Simulation summary

Within r2SCAN+rVV10, monoclinic SbSe₂ in C2/m is found to have a D_calc of 5.46 g/cm^3 and an E_coh of 2.97 eV atom⁻¹.

Within r2SCAN, rhombohedral MoSi₆₂Sb in R3m is found to have a D_calc of 2.49 g/cm^3, an energy above the convex hull of competing phases of 77 meV per atom and an E_coh of 4.59 eV atom⁻¹.